Calculated properties

formula, space group, functional, result
tetragonal LaMg2PtSn, I4mm, r2SCAN, electric field gradient V_zz at La 12.2 ×10²¹ V/m²; asymmetry parameter of the electric field gradient at La 0.00; absolute value of eQV_zz/h at the lanthanum nucleus 60.6 MHz; max. NQR freq. (La) 13.0 MHz; electric field gradient V_zz at Mg 0.92 ×10²¹ V/m²; asymmetry parameter of the electric field gradient at Mg 0.61
tetragonal Sr2Rh4BiSb3, P-4m2, r2SCAN, electric field gradient V_zz at Sr 1.46 ×10²¹ V/m²; asymmetry parameter of the electric field gradient at Sr 0.23; absolute value of eQV_zz/h at the strontium nucleus 10.8 MHz; max. NQR freq. (Sr) 1.79 MHz; electric field gradient V_zz at Bi -46.2 ×10²¹ V/m²; asymmetry parameter of the electric field gradient at Bi 0.00
MgV4O10, P-1, r2SCAN+U, electric field gradient V_zz at Mg 2.33 ×10²¹ V/m²; asymmetry parameter of the electric field gradient at Mg 0.68; absolute value of eQV_zz/h at the magnesium nucleus 11.2 MHz; max. NQR freq. (Mg) 3.13 MHz
monoclinic TlHP2O7, P21/c, r2SCAN, electric field gradient V_zz at Tl 7.48 ×10²¹ V/m²; asymmetry parameter of the electric field gradient at Tl 0.19; electric field gradient V_zz at H 3.42 ×10²¹ V/m²; asymmetry parameter of the electric field gradient at H 0.09; absolute value of eQV_zz/h at the hydrogen nucleus 0.236 MHz; max. NQR freq. (H) 0.182 MHz
Na3Mg2TcO6, C2/m, r2SCAN, electric field gradient V_zz at Mg 0.60 ×10²¹ V/m²; asymmetry parameter of the electric field gradient at Mg 0.33; absolute value of eQV_zz/h at the magnesium nucleus 2.87 MHz; max. NQR freq. (Mg) 0.844 MHz; electric field gradient V_zz at Tc -10.3 ×10²¹ V/m²; asymmetry parameter of the electric field gradient at Tc 0.34
MgNi2AsO6, P1, r2SCAN+U, electric field gradient V_zz at Mg 0.60 ×10²¹ V/m²; asymmetry parameter of the electric field gradient at Mg 0.28; absolute value of eQV_zz/h at the magnesium nucleus 2.90 MHz; max. NQR freq. (Mg) 0.858 MHz; electric field gradient V_zz at As 3.91 ×10²¹ V/m²; asymmetry parameter of the electric field gradient at As 0.25
Sc2BiP, R-3m, r2SCAN, electric field gradient V_zz at Sc -0.09 ×10²¹ V/m²; asymmetry parameter of the electric field gradient at Sc 0.00; absolute value of eQV_zz/h at the scandium nucleus 0.473 MHz; max. NQR freq. (Sc) 0.101 MHz; electric field gradient V_zz at Bi -16.2 ×10²¹ V/m²; asymmetry parameter of the electric field gradient at Bi 0.00
tetragonal Sr2MgNi3As4, P-4m2, r2SCAN, electric field gradient V_zz at Sr 1.68 ×10²¹ V/m²; asymmetry parameter of the electric field gradient at Sr 0.55; absolute value of eQV_zz/h at the strontium nucleus 12.4 MHz; max. NQR freq. (Sr) 2.01 MHz; electric field gradient V_zz at Mg 0.05 ×10²¹ V/m²; asymmetry parameter of the electric field gradient at Mg 0.00
tetragonal Cd2SbBr, I-42d, r2SCAN+rVV10, electric field gradient V_zz at Br 3.91 ×10²¹ V/m²; asymmetry parameter of the electric field gradient at Br 0.00; absolute value of eQV_zz/h at the bromine nucleus 29.2 MHz; max. NQR freq. (Br) 14.6 MHz
orthorhombic ZnGa4, Fmmm, r2SCAN, electric field gradient V_zz at Zn 3.80 ×10²¹ V/m²; asymmetry parameter of the electric field gradient at Zn 0.83; absolute value of eQV_zz/h at the zinc nucleus 11.2 MHz; max. NQR freq. (Zn) 3.05 MHz
Cs2SrBr4, Cmce, r2SCAN+rVV10, electric field gradient V_zz at Cs 2.09 ×10²¹ V/m²; asymmetry parameter of the electric field gradient at Cs 0.75; absolute value of eQV_zz/h at the cesium nucleus 0.173 MHz; max. NQR freq. (Cs) 0.035 MHz; electric field gradient V_zz at Sr 2.42 ×10²¹ V/m²; asymmetry parameter of the electric field gradient at Sr 0.49
orthorhombic ScZr2Bi, Cmcm, r2SCAN, electric field gradient V_zz at Sc -3.03 ×10²¹ V/m²; asymmetry parameter of the electric field gradient at Sc 0.04; absolute value of eQV_zz/h at the scandium nucleus 16.1 MHz; max. NQR freq. (Sc) 3.45 MHz; electric field gradient V_zz at Bi 0.58 ×10²¹ V/m²; asymmetry parameter of the electric field gradient at Bi 0.50